Simulation summary

crystal; symmetry; functional; remark; total spin moment [μB per formula unit]
cubic Na2MnI6; Fm-3m; vdW-DF2; another spin order may be lower; 3.17
monoclinic Mn2Al3Si3O11(OH)3; P2_1/m; vdW-DF-cx; in its own antiferromagnetic order; 0.00
hexagonal LuAuPb; P6_3mc; r2SCAN meta-GGA; -; 0.00
monoclinic Cu2AgSnP7; P2_1; HSE06 hybrid DFT; -; 0.00
ThRhGeH; P-6m2; r2SCAN meta-GGA; -; 0.00
La3SnO6; R3; r2SCAN meta-GGA; -; 0.00
Cs4Fe2O5; C2/c; r2SCAN meta-GGA; -; 0.00
tetragonal Cs2MnF5; P4/mmm; r2SCAN+U; -; 0.00
CaMnGeO5; C2/c; r2SCAN meta-GGA; other calculations of this phase find no net moment; 3.00
TaFe3Ru4; P-6m2; r2SCAN meta-GGA; -; 0.00
monoclinic Na3LiMnO3; Cc; PBE+U; -; 0.00
orthorhombic potassium stannate (K2SnO3); Pnma; r2SCAN meta-GGA; -; 0.00
orthorhombic Pd6CoAl2; Fmmm; vdW-DF-C09; another spin order may be lower; 2.11
tetragonal Mn6Zn2CN; P4/mmm; r2SCAN meta-GGA; -; 5.83
CrGeSTe; R-3m; optB86b-vdW; another spin order may be lower; 4.00
orthorhombic CoCu5Pd3; Imm2; DFT (PBEsol); another spin order may be lower; 2.13
cubic Ag2WMoO6; Fm-3m; r2SCAN meta-GGA; -; 0.42
tetragonal LaFeMnSi2; I-4m2; DFT-LDA; other calculations of this phase find no net moment; 2.27
monoclinic Al7TiMo8O24; Pm; r2SCAN+U; the magnetic order is undecided; 1.00
Bi2Co2O5; Pca21; r2SCAN+U+rVV10; -; 0.00
trigonal EuYbBe2Si2; P-3m1; r2SCAN meta-GGA; -; 7.1
triclinic Mn3(P2O7)2; P-1; r2SCAN+U; -; 0.00
tetragonal LaAgHg5; P4/mmm; r2SCAN meta-GGA; -; 0.00
BaAg(CN)3; P21/m; r2SCAN meta-GGA; -; 0.00